DFT results

compound & method & remark & result \\
\hline
MgAl2Se4 on WSi2N4 & r2SCAN+rVV10 with HSE06 band edges & this method failed a lab check: barrier for holes & valence band offset E$_v$(WSi$_2$N$_4$) − E$_v$(MgAl$_2$Se$_4$) -0.340 eV \\
vertical antimony triiodide/bismuth oxybromide heterostructure of monolayers & r2SCAN+rVV10 with HSE06 band edges & this method failed a lab check: barrier for holes & valence band offset E$_v$(BiOBr) − E$_v$(SbI$_3$) -1.487 eV \\
vertical MoTeS/MoSi$_2$N$_4$ heterostructure of monolayers & r2SCAN+rVV10 with HSE06 band edges & this method failed a lab check: barrier for holes & valence band offset E$_v$(MoSi$_2$N$_4$) − E$_v$(MoTeS) 0.249 eV \\
vertical calcium iodide/molybdenum disulfide heterostructure of monolayers & r2SCAN+rVV10 with HSE06 band edges & this method failed a lab check: barrier for holes & valence band offset E$_v$(MoS$_2$) − E$_v$(CaI$_2$) 0.849 eV \\
vertical bismuth oxybromide/In2Se3-tet heterostructure of monolayers & r2SCAN+rVV10 with HSE06 band edges & this method failed a lab check: barrier for holes & valence band offset E$_v$(In$_2$Se$_3$-tet) − E$_v$(BiOBr) 2.467 eV \\
Bi2Se3 on phosphorene & r2SCAN+rVV10 with HSE06 band edges & unreliable, as it has next to no gap; this method failed a lab check: barrier for holes & valence band offset E$_v$(phosphorene) − E$_v$(Bi$_2$Se$_3$) 0.887 eV \\
vertical platinum ditelluride/Mo$_{0.5}$W$_{0.5}$Se$_2$ heterostructure of monolayers & r2SCAN+rVV10 with HSE06 band edges & this method failed a lab check: barrier for holes & valence band offset E$_v$(Mo$_{0.5}$W$_{0.5}$Se$_2$) − E$_v$(PtTe$_2$) -0.889 eV \\
vertical MoTeSe/molybdenum ditelluride heterostructure of monolayers & r2SCAN+rVV10 with HSE06 band edges & this method failed a lab check: barrier for holes & valence band offset E$_v$(MoTe$_2$) − E$_v$(MoTeSe) 0.617 eV \\